sillimanite (Al<sub>2</sub>O<sub>5</sub>Si), O self-interstitial (O<sub>i</sub>) by r2SCAN with HSE06 band edges => no. of unpaired electrons for defect charge +2 0.00, no. of unpaired electrons for defect charge +1 1, no. of unpaired electrons for defect charge 0 0.00, no. of unpaired electrons for defect charge -1 1, no. of unpaired electrons for defect charge -2 0.00
wurtzite MgTe (space group P63mc), -3% uniaxial strain along [11-20], other dimensions held by HSE06 (remark: without LO-TO splitting) => maximum zone-center phonon frequency (no LO-TO splitting) 276 cm⁻¹
magnesium selenate (space group I-4, No. 82), biaxially strained by -1.5% in the (001) plane by MS0 => V/N 18.3 A^3/atom
AlAu<sub>2</sub>La<sub>8</sub> (space group Imm2, No. 44) by r²SCAN => ρ<sub>calc</sub> 7.33 g/cm³
Al<sub>11</sub>Sc<sub>9</sub>Zr<sub>4</sub> (space group Cmmm, No. 65) by r²SCAN => E<sub>f</sub> -0.39 eV per atom
CaCs<sub>2</sub>O<sub>6</sub>Te<sub>2</sub> (space group R-3m, No. 166) by r²SCAN => electric field gradient V<sub>zz</sub> at Cs -5.61 ×10²¹ V/m², η of the EFG at Cs 0.00, magnitude of the Cs quadrupole coupling constant 0.465 MHz, highest nuclear quadrupole resonance frequency of cesium 0.100 MHz, electric field gradient V<sub>zz</sub> at Ca -0.98 ×10²¹ V/m², η of the EFG at Ca 0.00
Mg<sub>4</sub>N<sub>12</sub>P<sub>6</sub>Se (space group I-43m, No. 217) by r²SCAN => largest thickness-shear coupling k² 1.5 %, max. e31,f (clamped film) 0.31 C m⁻², maximum piezoelectric energy-harvesting figure of merit (FOM) 1.5 GPa
CsFO<sub>3</sub>U (space group P2<sub>1</sub>/m, No. 11) by r2SCAN shifted to the HSE06 gap + spin-orbit coupling => principal index of refraction at λ = 589 nm with vibration direction 51° from c 1.80, refractive index at 589 nm in a direction 30° from the a axis 1.90, n (E ∥ b, λ = 589 nm) 1.92
R-3m Sr<sub>3</sub>V<sub>2</sub>O<sub>8</sub>(01-15) on C2/m Ca<sub>3</sub>V<sub>2</sub>O<sub>8</sub>(11-2) by r2SCAN+rVV10 => work of separation (WoS) 1.64 J/m2, shortest nearest-neighbour distance across the interface 2.32 angstrom, interfacial dipole -0.243 eV
a-Hf<sub>0.3333</sub>O<sub>0.6667</sub>, substitutional C on the O site (C<sub>O</sub>), mean of the individual site values by HSE06 (remark: this method failed its lab check; a learned potential made the glass) => effective U for charge state +1 0.12 eV, effective U for charge state 0 0.39 eV, effective U for charge state -1 -0.24 eV
O<sub>12</sub>ScY<sub>7</sub> (space group C2/c, No. 15), negative charge carriers (e⁻) by r2SCAN + spin-orbit coupling => max. power factor/τ (T = 300 K) 3.1 ×10¹⁰ W/(m K² s), max. power factor/τ (T = 600 K) 8.2 ×10¹⁰ W/(m K² s), max. power factor/τ (T = 900 K) 13 ×10¹⁰ W/(m K² s)
BCePt<sub>3</sub> (space group P4mm, No. 99) by r²SCAN => absolute local spin moment on Ce including SOC 0.77 Bohr magnetons, net spin magnetic moment including spin–orbit interaction 0.78 μB per formula unit
basic mercuric sulfate (space group P3<sub>1</sub>, No. 144) by r²SCAN => elastic stiffness constant C<sub>11</sub> 136 GPa, elastic stiffness constant C<sub>12</sub> 95.2 GPa, elastic stiffness constant C<sub>13</sub> 30.9 GPa, elastic stiffness constant C<sub>33</sub> 45.3 GPa, elastic stiffness constant C<sub>44</sub> 8.3 GPa, elastic stiffness constant C<sub>14</sub> 0.7 GPa
AlGa<sub>2</sub>Sb<sub>3</sub>(100) surface (space group Cmc2<sub>1</sub>, No. 36), slab thickness = 19.4 Å by HSE06 => mean nearest-neighbour distance 2.645 angstrom, slab thickness d between the centres of the outermost atoms 17.80 angstrom, shortest interatomic distance 2.610 angstrom
Ni<sub>2</sub>RhSb (space group P4/mmm, No. 123) by r²SCAN => ρλ product along the least favorable axis 23.3 ×10⁻¹⁶ Ω m²
Zn2CoF6 (space group R3) by r2SCAN+U => elastic stiffness constant C<sub>15</sub> 0.4 GPa
Ba2SnS4 (space group P21/c) by r²SCAN => ρ<sub>calc</sub> 4.21 g/cm³, formation energy ΔE<sub>cp</sub> relative to the most competing phases -7 meV per atom, energy of cohesion 4.42 eV per atom; vs experiment: density = 4.24 g/cm³ (α, monoclinic, X-ray diffraction)
MnVSe4 (space group C2/m) by r2SCAN+rVV10 => elastic stiffness constant C<sub>46</sub> -11.8 GPa
C<sub>2</sub>H<sub>6</sub>Hg<sub>2</sub>O<sub>6</sub>S<sub>2</sub> (space group C2/c, No. 15) by MACE-MPA-0+D3(BJ) (machine-learned potential) (remark: without LO-TO splitting) => maximum zone-center phonon frequency (no LO-TO splitting) 3087 cm⁻¹
indium monosulfide (space group R-3m, No. 166) by r2SCAN+rVV10 and r2SCAN => peak center of the strongest Raman line 144 cm⁻¹, area % of the strongest Raman peak 66, scattering efficiency of the strongest Raman-active phonon 4500 ×10⁻⁹ per cm per sr, Raman efficiency summed over all modes 6800 ×10⁻⁹ per cm per sr, directionally averaged high-frequency permittivity 6.17
PtRu (space group P4/mmm, No. 123) by LDA (remark: without LO-TO splitting) => maximum zone-center phonon frequency (no LO-TO splitting) 216 cm⁻¹
La3Au2Zn9 (space group Immm) by r²SCAN => Fermi-level density of states g(E<sub>F</sub>) in the presence of SOC 0.56 per eV per atom
BaO<sub>6</sub>PbW (space group P312, No. 149) by PBEsol (remark: doubtful) => harmonic mean of the directional hole effective masses 2.827 mₑ
Ce<sub>2</sub>N<sub>6</sub>SmY<sub>3</sub> (space group C2/m, No. 12) by r²SCAN (remark: 4f levels left out) => calculated band gap E<sub>g</sub> 0.00 eV